Computed values

When K2AsBr5 in I4mm is calculated with r2SCAN+rVV10, the bromine 4p band centre (filled states only, valence band top at zero) is -1.66 eV.
When SnSrTe2 in P2_1/c is calculated with r2SCAN+rVV10, the tellurium 5p band centre (filled states only, valence band top at zero) is -2.32 eV.
When BaTeS2 in Imm2 is calculated with r2SCAN+rVV10, the sulfur 3p band centre (filled states only, valence band top at zero) is -2.81 eV.
We ran r2SCAN+rVV10 on ZrKCsSe3 in C2/c and found that its selenium 4p band centre (filled states only, valence band top at zero) is -1.65 eV.
We ran r2SCAN+rVV10 on In2Zn2S5 in R3m and found that its sulfur 3p band centre (filled states only, valence band top at zero) is -3.49 eV.
When UMnBa3S6 in R-3c is calculated with r2SCAN+rVV10, the uranium 5f band centre (filled states only, valence band top at zero) is -1.07 eV, the occupation n_3p per S atom is 5.0 and the sulfur 3p band centre (filled states only, valence band top at zero) is -2.87 eV.
When KTlAg2Br6 in R3 is calculated with r2SCAN+rVV10, the silver 4d band centre (filled states only, valence band top at zero) is -2.46 eV, the occupation n_4p per Br atom is 5.4 and the bromine 4p band centre (filled states only, valence band top at zero) is -2.44 eV.
When Cs2Hg2UBr6 in C2/m is calculated with r2SCAN+rVV10, the uranium 5f band centre (filled states only, valence band top at zero) is -0.75 eV, the occupation n_4p per Br atom is 5.4 and the bromine 4p band centre (filled states only, valence band top at zero) is -2.59 eV.